Simulation summary

* Hf6CoAs2 (space group P-62m): DFT-r2SCAN unscreened free-carrier plasma energy ħω_p 3.52 eV, smallest principal Drude plasma energy ħω_p 1.96 eV, lowest volume plasmon energy E_p 19.13 eV, plasmonic quality factor −ε_1/ε_2 at 633 nm 0.04, solar-weighted absorptance of an optically thick sample 45 %, VLT (10 nm film) 24 %
* Ag2Mg3Cl8 (space group C2/m): DFT-r2SCAN formation enthalpy -1.7 eV atom⁻¹
* cadmium indium selenide (space group I-42m), p-type conduction: r2SCAN with spin–orbit coupling max. power factor/τ (T = 300 K) 8.8 ×10¹⁰ W/(m K² s), max. power factor/τ (T = 600 K) 30 ×10¹⁰ W/(m K² s), max. power factor/τ (T = 900 K) 53 ×10¹⁰ W/(m K² s)
* ordered NaSn₀.₅Ge₀.₅Br₃ (space group R3): r2SCAN+rVV10 number of 4p electrons per bromine atom in filled states 5.5, mean energy of the filled bromine 4p states measured from the valence band edge -2.39 eV
* Mg₃Bi intermetallic (space group Pm-3m): DFT-r2SCAN ε_1 at 633 nm -8.9, ε_2 at 633 nm 22
* Sb₃AsTe₆ (space group Cm): r2SCAN+D4 bulk modulus 27 GPa
* ordered BaIn₀.₅Ga₁.₅Ge₂ (space group P-4m2): DFT-r2SCAN electronic density of states at the Fermi level N(E_F) 0.33 per eV per atom
* titanium tantalum carbide (TiTaC₂) (space group R-3m): PBEsol with spin–orbit coupling T_c (μ* = 0.10) 3.8 K, T_c (μ* = 0.16) 1.0 K
* EuBi₂ intermetallic (space group Cmcm): r2SCAN+rVV10 magnitude of the Eu spin magnetic moment with spin-orbit coupling 6.84 Bohr magnetons
* cobalt gallium germanide (Co₃Ga₂Ge₂) (space group Immm), (101) surface plane, outermost layer Ge, subsurface Co: DFT-r2SCAN E_vac − E_F 4.8 eV
* uranium titanium fluoride (UTiF₇) (space group P2₁): r2SCAN+U shifted to the HSE06 gap long-wavelength index of refraction 1.59, high-frequency dielectric constant 2.54, n(589 nm) 1.71, static electronic birefringence 0.035, birefringence (λ = 589 nm) 0.180, photon energy hν at the 1 per micron onset of direct absorption 2.37 eV
* P-gold(I) bromide, gap: HSE06: the Bethe-Salpeter equation (on r2SCAN's bands) BSE-calculated electron–hole binding energy of the lowest-lying spin-singlet exciton 0.168 eV, energy of the first non-dark singlet exciton relative to the lowest singlet 92 meV, singlet–triplet energy gap ΔE_ST 113.1 meV
* ordered In₀.₅Al₀.₅P (space group I-42d), -3% isotropic strain within the (001) plane: MS-PBEl strain energy E_s 16.01 meV/atom, direction-averaged in-plane stress σ_ip (positive for tension) -3.733 GPa
* Ca2CdO3 (space group Immm), (001) surface, 10.0 Å film: DFT (LDA) calculated electronic band gap 1.6 eV
* ZrCuSiAs-type LaZnAsO, point defect Nd(La), in the growth environment that most promotes this defect: r2SCAN with HSE06 band edges defect formation energy E^f for a mid-gap Fermi level 0.02 eV
* beryllium cadmium sulfide (BeCd₄S₅) (space group I-4): DFT-r2SCAN effective mass of electrons 0.19 m0